Calculated properties

crystal & symmetry & method & remark & result \\
\hline
Tl4SnSe3 & I4/mcm & r2SCAN+rVV10 & - & magnetic moment 0.00 μB/formula unit \\
Co2Ni3Ru & P3m1, No. 156 & PBEsol & another spin order may be lower & net moment 4.27 μB/formula unit \\